DFT results

At the r2SCAN meta-GGA level, LuRu3B2 in P6/mmm shows a magnetic moment per atom of 0.0 μB per atom.

At the DFT-LDA level, orthorhombic CoFe₃B₂(110) in Fmm2, orthorhombic (8.8 Å film) shows a surface energy γ of 3.4 J/m^2.

According to r2SCAN meta-GGA, orthorhombic SnLi₆Ge₂O₉ in Cmc2₁, orthorhombic has a formation energy per atom of -2.1 eV atom⁻¹.

According to r2SCAN meta-GGA, rhombohedral Tl₂ZrB₂O₆ in R-3m, rhombohedral has a m*_DOS,e of 4.07 m0, a minimum directional electron effective mass of 0.67 m0, an electron effective mass in the heaviest direction of 1.62 m0, a vertical energy gap from the conduction band edge to the next band up of 0.79 eV, a density of states effective mass of holes mdh of 4.16 m0 and a hole effective mass in the lightest direction of 1.57 m0.